Calculated properties

Sm2Zr2O7 [Fd-3m] by r2SCAN (remark: 4f levels left out) -> hull distance 0.0 meV per atom, mass density 6.60 g/cm3 [experiment: density 6490 kg/m³]
Ag2WS4 [P-42m] by r²SCAN+rVV10 -> hull distance 128 meV per atom, E_coh per atom 4.19 eV atom⁻¹, mass density 4.83 g/cm3, DFT+SOC formation energy -0.313 eV atom⁻¹